Simulation summary

DFT (r2SCAN) gives La3Zn4Sn4 (space group Immm) an electrons per atom (filled shells, Sn 5s) of 1.4, a band centre from the Fermi level (filled shells, Sn 5s) of -8.06 eV, an electrons per atom (filled shells, Sn 5p) of 3.4 and a band centre from the Fermi level (filled shells, Sn 5p) of -2.84 eV.

DFT (r2SCAN) gives Ca2AlTiSi2O9F (space group P1) (remark: signs depend on the cell's orientation) a piezoelectric stress coefficient (e21) of 0.00 C/m², a piezoelectric stress coefficient (e22) of -0.06 C/m², a piezoelectric stress coefficient (e23) of -0.02 C/m², a piezoelectric stress coefficient (e24) of -0.07 C/m², a piezoelectric stress coefficient (e25) of -0.02 C/m² and a piezoelectric stress coefficient (e26) of 0.06 C/m².

DFT (r2SCAN) predicts that Sr2MgO2Cl2 (space group I4/mmm) has an energy above hull of 32 meV/atom, a cohesive energy of 4.86 eV/atom and a density of 3.99 g/cm³.

rVV10 gives a 2D sheet of Ca2HgBr6 (space group C2/m) (3 layers) a surface ionization energy of 7.20 eV.

DFT (r2SCAN) predicts that MoAlB MAB phase (space group Cmcm) has a mean interband ε2 from 800 to 2500 nm of 17.

DFT (r2SCAN) predicts that Y3ScSi2C (space group Immm) has an energy of formation of -0.76 eV/atom.

DFT (r2SCAN) predicts that RaReO4 (space group I41/a) has an electron density of states mass of 6.1 m_e, an effective density of conduction states at 300 K of 3.8e+20 per cm³, a distance to the next conduction band of its spin of 0.02 eV, a hole mass of 19 m_e, a hole density of states mass of 18 m_e and an effective density of valence states at 300 K of 1.8e+21 per cm³.

r2SCAN+U gives CuFe(PO4)2 (space group P1) a net moment of 0.25 μB/atom.

hybrid DFT (HSE06) predicts that the Ga_{Hf}–Ga_{Hf} center in ordered Hf0.5Zr0.5O2 (space group Pc) (an ordered alloy) (remark: some electrons of Ga_Hf–Ga_Hf(-4) may be the host's own) has a metastable transition level above valence band (-3/-4) of 5.04 eV and a metastable transition level below conduction band (-3/-4) of 0.55 eV.

DFT (r2SCAN) gives wurtzite AlP (space group P63mc) (+2% biaxial strain in the (0001) plane) a calculated smallest direct gap of 2.493 eV. In experiments on unstrained AlP (phase not stated), the smallest direct gap is 3.62 eV (77 K).

DFT (r2SCAN) predicts that Sr2TaN3 (space group Cmc21) has an energy above hull of 0.0 meV/atom, a cohesive energy of 5.68 eV/atom, a density of 5.86 g/cm³ and a formation energy with spin-orbit coupling of -1.356 eV/atom.

r2SCAN+rVV10 predicts that the cubic TaN(100)/hexagonal YSi2(10-10) interface has a work of separation of 1.95 J/m², a shortest distance across of 1.86 Å and a contact potential of -1.64 eV.